compound & symmetry & functional & result \\
\hline
Bi$_4$Ir$_6$O$_{19}$ & I23 & r2SCAN meta-GGA & constant-volume heat capacity (Cv, 50 K) 133 J/(mol K); constant-volume heat capacity (Cv, 100 K) 258 J/(mol K); constant-volume heat capacity (Cv, 200 K) 455 J/(mol K); constant-volume heat capacity (Cv, 298 K) 563 J/(mol K); constant-volume heat capacity (Cv, 600 K) 673 J/(mol K); constant-volume heat capacity (Cv, 1000 K) 705 J/(mol K) \\
Mg2TaN3 & Cmc21 & r2SCAN meta-GGA & phonon entropy at 50 K 5.4 J/(mol K); phonon entropy at 100 K 21.6 J/(mol K); phonon entropy at 200 K 61.8 J/(mol K); phonon entropy at 298 K 99.6 J/(mol K); phonon entropy at 600 K 186.0 J/(mol K); phonon entropy at 1000 K 257.4 J/(mol K) \\
ScGeSi & Cmcm & r2SCAN meta-GGA & energy above hull (E$_{hull}$) 51 meV per atom; cohesive energy 4.74 eV atom⁻¹; DOS at E$_F$ 0.34 per eV per atom; unrenormalised electronic heat capacity coefficient 2.43 mJ/(mol K²); crystal density 4.56 g/cm³ \\
NbNiSi & Pnma & r2SCAN meta-GGA & constant-volume heat capacity (Cv, 50 K) 9.6 J/(mol K); constant-volume heat capacity (Cv, 100 K) 32.4 J/(mol K); constant-volume heat capacity (Cv, 200 K) 56.7 J/(mol K); constant-volume heat capacity (Cv, 298 K) 65.4 J/(mol K); constant-volume heat capacity (Cv, 600 K) 72.3 J/(mol K); constant-volume heat capacity (Cv, 1000 K) 73.8 J/(mol K) \\
Cu6Sn5 with Au on 2 of 12 Cu sites & - & r2SCAN meta-GGA & volume change vs. the unreacted elements -4.53 %; heat of formation -0.0603 eV/atom; energy above competing phases 0.015 eV/atom \\
In$_3$PO$_4$ & P6$_3$ & r2SCAN meta-GGA & phonon entropy at 50 K 46.4 J/(mol K); phonon entropy at 100 K 106.4 J/(mol K); phonon entropy at 200 K 188.8 J/(mol K); phonon entropy at 298 K 247.2 J/(mol K); phonon entropy at 600 K 366.4 J/(mol K); phonon entropy at 1000 K 462.4 J/(mol K) \\
BaPd$_2$SnAs & P4/nmm & r2SCAN meta-GGA & energy above hull (E$_{hull}$) 43 meV per atom; cohesive energy 4.07 eV atom⁻¹; DOS at E$_F$ 0.51 per eV per atom; unrenormalised electronic heat capacity coefficient 6.00 mJ/(mol K²); crystal density 8.03 g/cm³; formation energy with SOC -0.797 eV atom⁻¹ \\
Fe3Ni4 & Immm & r2SCAN meta-GGA & constant-volume heat capacity (Cv, 50 K) 26.6 J/(mol K); constant-volume heat capacity (Cv, 100 K) 91.0 J/(mol K); constant-volume heat capacity (Cv, 200 K) 145.6 J/(mol K); constant-volume heat capacity (Cv, 298 K) 160.3 J/(mol K); constant-volume heat capacity (Cv, 600 K) 170.8 J/(mol K); constant-volume heat capacity (Cv, 1000 K) 173.6 J/(mol K) \\